DFT results

compound & space group & theory & result \\
\hline
SnSc$_4$Se$_3$ & Cmmm & r²SCAN & cell volume 347.2 Å³; number of atoms in the cell 16 \\
C$_6$H$_6$N$_2$O$_4$S & Cc & rVV10 & volume of the unit cell 764.2 Å³; number of atoms in the cell 76; volume per atom 10.06 Å³ \\
Ho2Pt2O7 & Fd-3m & r²SCAN & unit cell volume 1044 Å³; number of atoms in the cell 88 \\
Au$_2$GeO$_3$ & P2$_1$2$_1$2$_1$ & r²SCAN & volume of the unit cell (24 atoms) 349.9 Å³; volume per atom 14.58 Å³ \\
AlLuCO & P6$_3$mc & r²SCAN & cell volume (8 atoms) 101.6 Å³; volume per atom 12.70 Å³ \\
Sn$_3$C$_5$ & P-43m & PBEsol & unit cell volume 102.3 Å³; number of atoms in the cell 8 \\
TaNi$_2$YO$_6$ & R3 & r²SCAN & volume of the unit cell (hexagonal axes, 30 atoms) 341.5 Å³ \\
alpha-AlNaO$_2$ & - & r²SCAN & cell volume V (hexagonal axes) 112.2 Å³; number of atoms in the cell 12; volume per atom 9.350 Å³ \\
MgZn2Se3 & P63mc & rSCAN & volume of the conventional unit cell (Z = 2) 285.9 Å³ \\
Sn$_3$Y$_4$Ge & Cm & r²SCAN & unit cell volume 422.0 Å³; number of formula units Z 2 \\
InZnPS & Cm & r²SCAN & volume of the unit cell (Z = 2) 183.3 Å³ \\
rock-salt ScN & - & PBE & unit cell volume (Z = 4) 92.07 Å³ \\
TlCuS & Cmcm & r²SCAN+rVV10 & unit cell volume 292.4 Å³; number of atoms in the cell 12 \\
ScLaO$_3$ & P3m1 & SevenNet-l3i5 (machine-learned potential) & unit cell volume (Z = 1) 71.22 Å³ \\
InNi$_3$Sc$_4$ & R-3m & r²SCAN & volume of the conventional unit cell (hexagonal axes) 414.5 Å³; number of formula units Z 3; volume per atom 17.27 Å³ \\
CdHgV2O7 & C2 & SevenNet-l3i5 (machine-learned potential) & conventional cell volume 336.5 Å³; number of formula units Z 2 \\